* GaN:(Na–O): VASP (PBE+U) E_t − E_v 1.147 eV, E_b (hole capture) 0.357 eV, log10 of the capture coefficient for holes -8.55 cm³/s, coefficient of radiative electron capture 0.145 10⁻¹³ cm³/s
* trigonal Cd2 Cl6 Mg1 [P-31m, trigonal], freestanding sheet, 2L: PBE+D3(BJ) cleavage energy E_cl 0.20 J m⁻²
* tetragonal Ge1 Hg2 Se4 [I-4, tetragonal]: r2SCAN, of the electrons alone, at long wavelengths Δn 0.112, refractive index n 3.071
* hexagonal Ru1 Sc1 Sn1 [P-62m, hexagonal]: DFT-r2SCAN magnetization M 0.00 μB/atom
* tetragonal F6 Li2 Ni1 Pd1 [I4/mmm, tetragonal]: r2SCAN+U largest local moment 1.67 Bohr magnetons, μ_0M 0.00 T
* YAl3InN5 [Imm2]: DFT-PBE atomic volume 10.7 Å³ per atom
* ε-Ti2N [P42/mnm], +0.8% uniaxial strain along [110]: DFT-PBEsol length of lattice vector a 4.919 Å, lattice constant c 2.998 Å, density 5.025 g/cm³, mean nearest-neighbour (NN) spacing 2.058 Å, min. N–1NN distance 2.054 Å, longest center-to-vertex distance in the N coordination polyhedron 2.075 Å; vs lab value: unstrained Ti2N (P42/mnm): density = 4.91 g/cm³ (X-ray density); unstrained Ti2N (anti-rutile type, P42/mnm): a = 4.943, c = 3.036 Å (298 K)
* rhombohedral As2 Ba1 Co2 O8 [R-3, rhombohedral]: r2SCAN+rVV10 maximum site-projected spin moment 2.680 Bohr magnetons; vs lab value: ordered moment = 2.9 μB (single crystal, for Co, 4.2 K, helimagnetic, moments in (001) plane, neutron diffraction)
* monoclinic P2 Pd1 Ru1 Zr2 [P2_1/m, monoclinic]: DFT-r2SCAN magnetization M 0.00 μB/atom
* Ba2TeCl2 [P-3m1]: r2SCAN+rVV10 calculated band-gap energy 3.22 eV
* orthorhombic Ag2 Ge1 Ra1 Se4 [I222, orthorhombic]: r2SCAN+rVV10, averaged at 300 K avg. m_h* 0.40 m_e
* tetragonal Ba1 Mg1 O5 Sm2 [P4/mbm, tetragonal]: DFT-r2SCAN density 6.95 g/cm³